r²SCAN + SOC predicts that Pd4PtAu in P4/mmm has an Au orbital moment for magnetization along the c axis of 0.003 Bohr magnetons and an orbital moment μL of Au for spins parallel to the a axis of 0.005 Bohr magnetons.